Ba₂GaSnP in P2₁/m
functional: r2SCAN+rVV10
√⟨u²⟩ per Cartesian component for Ba at 298 K: 0.116 Å
√⟨u²⟩ per Cartesian component for Ga at 298 K: 0.115 Å
√⟨u²⟩ per Cartesian component for Sn at 298 K: 0.115 Å
√⟨u²⟩ per Cartesian component for P at 298 K: 0.112 Å

Zr4NbC5 in I4/mmm
functional: r2SCAN
√⟨u²⟩ per Cartesian component for Zr at 298 K: 0.048 Å
√⟨u²⟩ per Cartesian component for Nb at 298 K: 0.064 Å
√⟨u²⟩ per Cartesian component for C at 298 K: 0.060 Å

Sb$_8$Se$_9$S$_3$ in P$\bar{1}$
functional: r2SCAN+rVV10
√⟨u²⟩ per Cartesian component for Sb at 298 K: 0.134 Å
√⟨u²⟩ per Cartesian component for Se at 298 K: 0.120 Å
√⟨u²⟩ per Cartesian component for S at 298 K: 0.127 Å

CuZn2AlSe4 in I-42m
functional: r2SCAN
√⟨u²⟩ per Cartesian component for Cu at 298 K: 0.128 Å
√⟨u²⟩ per Cartesian component for Zn at 298 K: 0.111 Å
√⟨u²⟩ per Cartesian component for Al at 298 K: 0.096 Å
√⟨u²⟩ per Cartesian component for Se at 298 K: 0.094 Å

3R-CuCrO$_2$
functional: r2SCAN+U
√⟨u²⟩ per Cartesian component for Cu at 298 K: 0.100 Å
√⟨u²⟩ per Cartesian component for Cr at 298 K: 0.059 Å
√⟨u²⟩ per Cartesian component for O at 298 K: 0.068 Å

Rb$_2$CoS$_2$ in Ibam
functional: r2SCAN+rVV10
√⟨u²⟩ per Cartesian component for Rb at 298 K: 0.150 Å
√⟨u²⟩ per Cartesian component for Co at 298 K: 0.124 Å
√⟨u²⟩ per Cartesian component for S at 298 K: 0.136 Å

ilmenite CdTiO3 in R-3
functional: r2SCAN
√⟨u²⟩ per Cartesian component for Cd at 298 K: 0.080 Å
√⟨u²⟩ per Cartesian component for Ti at 298 K: 0.069 Å
√⟨u²⟩ per Cartesian component for O at 298 K: 0.081 Å

L12 TiRh$_3$
functional: r2SCAN
√⟨u²⟩ per Cartesian component for Ti at 298 K: 0.071 Å
√⟨u²⟩ per Cartesian component for Rh at 298 K: 0.059 Å

Y$_2$CSe in R$\bar{3}$m
functional: r2SCAN
√⟨u²⟩ per Cartesian component for Y at 298 K: 0.069 Å
√⟨u²⟩ per Cartesian component for C at 298 K: 0.082 Å
√⟨u²⟩ per Cartesian component for Se at 298 K: 0.072 Å

LiPdIn$_2$ in Fm$\bar{3}$m
functional: r2SCAN
√⟨u²⟩ per Cartesian component for Li at 298 K: 0.147 Å
√⟨u²⟩ per Cartesian component for Pd at 298 K: 0.121 Å
√⟨u²⟩ per Cartesian component for In at 298 K: 0.102 Å

BiTeI in P3m1
functional: r2SCAN+rVV10
√⟨u²⟩ per Cartesian component for Bi at 298 K: 0.133 Å
√⟨u²⟩ per Cartesian component for Te at 298 K: 0.131 Å
√⟨u²⟩ per Cartesian component for I at 298 K: 0.143 Å

CsTi$_2$Cl$_7$ in P2/c
functional: r2SCAN+U+rVV10
√⟨u²⟩ per Cartesian component for Cs at 298 K: 0.157 Å
√⟨u²⟩ per Cartesian component for Ti at 298 K: 0.113 Å
√⟨u²⟩ per Cartesian component for Cl at 298 K: 0.139 Å

h-ZrRuP in P$\bar{6}$2m
functional: r2SCAN
√⟨u²⟩ per Cartesian component for Zr at 298 K: 0.064 Å
√⟨u²⟩ per Cartesian component for Ru at 298 K: 0.069 Å
√⟨u²⟩ per Cartesian component for P at 298 K: 0.067 Å

Na$_4$WO$_5$ in P$\bar{1}$
functional: r2SCAN
√⟨u²⟩ per Cartesian component for Na at 298 K: 0.114 Å
√⟨u²⟩ per Cartesian component for W at 298 K: 0.072 Å
√⟨u²⟩ per Cartesian component for O at 298 K: 0.084 Å

Ga$_2$Si$_2$O$_7$ in P2$_1$/c
functional: r2SCAN
√⟨u²⟩ per Cartesian component for Ga at 298 K: 0.069 Å
√⟨u²⟩ per Cartesian component for Si at 298 K: 0.062 Å
√⟨u²⟩ per Cartesian component for O at 298 K: 0.083 Å

Al$_2$O$_3$ in Pbca
functional: r2SCAN
√⟨u²⟩ per Cartesian component for Al at 298 K: 0.054 Å
√⟨u²⟩ per Cartesian component for O at 298 K: 0.057 Å

YCuOTe in P4/nmm
functional: r2SCAN
√⟨u²⟩ per Cartesian component for Y at 298 K: 0.081 Å
√⟨u²⟩ per Cartesian component for Cu at 298 K: 0.152 Å
√⟨u²⟩ per Cartesian component for O at 298 K: 0.084 Å
√⟨u²⟩ per Cartesian component for Te at 298 K: 0.105 Å

Mg$_2$CdZnS$_4$ in I$\bar{4}$2m
functional: r2SCAN
√⟨u²⟩ per Cartesian component for Mg at 298 K: 0.110 Å
√⟨u²⟩ per Cartesian component for Cd at 298 K: 0.119 Å
√⟨u²⟩ per Cartesian component for Zn at 298 K: 0.110 Å
√⟨u²⟩ per Cartesian component for S at 298 K: 0.103 Å

YNbRh$_2$Bi$_2$ in Pmn2$_1$
functional: r2SCAN
√⟨u²⟩ per Cartesian component for Y at 298 K: 0.073 Å
√⟨u²⟩ per Cartesian component for Nb at 298 K: 0.069 Å
√⟨u²⟩ per Cartesian component for Rh at 298 K: 0.074 Å
√⟨u²⟩ per Cartesian component for Bi at 298 K: 0.072 Å

full-Heusler Fe$_2$TiGe
functional: r2SCAN
√⟨u²⟩ per Cartesian component for Fe at 298 K: 0.054 Å
√⟨u²⟩ per Cartesian component for Ti at 298 K: 0.054 Å
√⟨u²⟩ per Cartesian component for Ge at 298 K: 0.056 Å

FeTe in Cmme
functional: r2SCAN+rVV10
√⟨u²⟩ per Cartesian component for Fe at 298 K: 0.112 Å
√⟨u²⟩ per Cartesian component for Te at 298 K: 0.112 Å

Tb2Co2I in P63/mmc
functional: r2SCAN
√⟨u²⟩ per Cartesian component for Tb at 298 K: 0.093 Å
√⟨u²⟩ per Cartesian component for Co at 298 K: 0.095 Å
√⟨u²⟩ per Cartesian component for I at 298 K: 0.104 Å

Ca$_2$Mn$_3$O$_8$ in C2/m
functional: r2SCAN+U
√⟨u²⟩ per Cartesian component for Ca at 298 K: 0.073 Å
√⟨u²⟩ per Cartesian component for Mn at 298 K: 0.059 Å
√⟨u²⟩ per Cartesian component for O at 298 K: 0.074 Å

CaCuO$_2$ in Cmmm
functional: r2SCAN
√⟨u²⟩ per Cartesian component for Ca at 298 K: 0.086 Å
√⟨u²⟩ per Cartesian component for Cu at 298 K: 0.077 Å
√⟨u²⟩ per Cartesian component for O at 298 K: 0.090 Å